Simulation summary

AgZnCo2F8 [Cmmm] was studied in r²SCAN+U, where its VB1–VB2 splitting in the spin channel of the VBM equals 0.06 eV.